Simulation summary

Compound & Space group & Functional & Result \\
\hline
yttrium orthoaluminate & R-3c & PET-OMat-S (machine-learned potential) & conventional cell volume (hexagonal axes) 310.7 Å³; number of atoms in the cell 30 \\
cubic cesium silver bismuth chloride & - & DFT (PBEsol) & conventional cell volume (Z = 4) 1216 Å³; volume per atom 30.40 Å³ \\
La2CoNiO6 & R-3 & MACE-MPA-0 (machine-learned potential) & conventional cell volume (hexagonal axes) 357.0 Å³; number of atoms in the cell 30 \\
Ca2AlC4 & I4/mmm & r2SCAN meta-GGA & conventional cell volume 198.3 Å³; number of atoms in the cell 14 \\
Ir$_{2}$O$_{2}$BrCl$_{3}$ & C2 & rev-vdW-DF2 & conventional cell volume 306.7 Å³; number of formula units Z 2 \\
IrInO$_{4}$ & Cmmm & DFT (PBEsol) & conventional cell volume 142.3 Å³; number of formula units Z 2 \\
HgAt$_{2}$ & I-42d & DFT-LDA & conventional cell volume 492.3 Å³; number of formula units Z 4 \\
GaIn$_{2}$N$_{3}$ & P-3m1 & r2SCAN meta-GGA & conventional cell volume 69.48 Å³; number of atoms in the cell 6 \\